Computed values

crystal & symmetry & method & remark & total magnetic moment [μB/formula unit] \\
\hline
Mg$_{4}$TeSe$_{3}$ & P$\bar{3}$m1, trigonal & r2SCAN+rVV10 & - & 0.00 \\
In$_{3}$Y$_{6}$O & Cmc2$_{1}$, orthorhombic & r2SCAN & - & 0.00 \\
Hg3AsSe4I & P63mc & HSE06+D3 & - & 0.00 \\
PtCoFe$_{6}$ & Amm2, orthorhombic & PBEsol & another spin order may be lower & 18.08 \\